First-principles data

At the MACE-MPA-0 (machine-learned potential) level, Y3PdIn5 in P-62m shows a cell volume V of 221.2 Å³ and a number of formula units Z of 1. According to r2SCAN, tetragonal RbP3 in I4/mcm has a cell volume V (16 atoms) of 544.6 Å³ and a volume per atom of 34.04 Å³. According to LDA, Sn5CdO6 in P4mm has a conventional cell volume (Z = 1) of 198.9 Å³. At the PET-OMat-S (machine-learned potential) level, rhombohedral Sc3InN4 in R-3m shows a conventional cell volume (hexagonal axes, 24 atoms) of 285.6 Å³. According to r2SCAN, tetragonal PdIn2 in P4/mmm has a cell volume V of 63.85 Å³, a number of formula units Z of 1 and a volume per atom of 21.28 Å³. According to LDA, Ba2Cu3O4Cl2 in I4/mmm has a unit-cell volume (22 atoms) of 398.2 Å³. According to r2SCAN, orthorhombic ZrSn3 in Cmcm has a volume of the unit cell of 388.3 Å³ and a number of formula units Z of 4. At the r2SCAN level, zircon-type CaCrO4 shows a unit cell volume of 330.9 Å³ and a number of formula units Z of 4. According to WC, hexagonal NbRuAl in P-6m2 has a unit-cell volume of 46.05 Å³ and a number of atoms in the cell of 3. At the MACE-MPA-0 (machine-learned potential) level, hexagonal Ag4InBi in P-6m2 shows a unit cell volume of 129.4 Å³ and a number of formula units Z of 1. According to r2SCAN, NbMo2N3 in P-6m2 has a unit cell volume of 123.3 Å³, a number of formula units Z of 2 and a volume per atom of 10.27 Å³. According to r2SCAN, cubic Mn3As7 in Im-3m has a volume of the unit cell (Z = 4) of 638.0 Å³. At the HSE06 level, orthorhombic YSnSi in Fdd2 shows a cell volume (Z = 8) of 575.8 Å³. According to r2SCANh, monoclinic NaIBr2 in C2/m has a cell volume V (Z = 2) of 296.0 Å³. According to r2SCAN+D4, fluorite-type AuAl2 has a conventional cell volume of 214.6 Å³, a number of formula units Z of 4 and a volume per atom of 17.88 Å³. At the r2SCAN+rVV10 level, chalcopyrite LiAlTe2 shows a unit cell volume (16 atoms) of 474.4 Å³. At the r2SCAN level, tetragonal Mn3Si in I4mm shows a conventional cell volume of 100.8 Å³ and a number of atoms in the cell of 8. At the PBEsol level, Cs2PbClF6 in Fm-3m shows a unit cell volume (40 atoms) of 895.6 Å³ and a volume per atom of 22.39 Å³. According to HSE06, cubic BaSnO3 has a unit-cell volume of 70.00 Å³ and a number of formula units Z of 1. According to r2SCAN+SOC, cubic Sn3SiGe4 in P-43m has a conventional cell volume of 213.5 Å³, a number of formula units Z of 1 and a volume per atom of 26.69 Å³. At the PBEsol level, tetragonal TiMo2Pt2Al3 in P4mm shows a volume of the unit cell of 119.0 Å³ and a number of formula units Z of 1. According to r2SCAN+D4, cubic YbB6 in Pm-3m has a cell volume V (7 atoms) of 68.81 Å³. According to PET-OMat-S (machine-learned potential), triclinic NiV2O6 in P-1 has a cell volume (27 atoms) of 308.8 Å³. At the r2SCAN+rVV10 level, orthorhombic Ba3Au in Cmcm shows a cell volume V (Z = 4) of 741.9 Å³.